First-principles data

Al2MgSi10O24 (P1) | r2SCAN | self-trapping energy E_ST for electrons 1.12 eV | electron polaron level below the CBM 3.19 eV | energy level below the CBM of an electron self-trapped on Mg 3.19 eV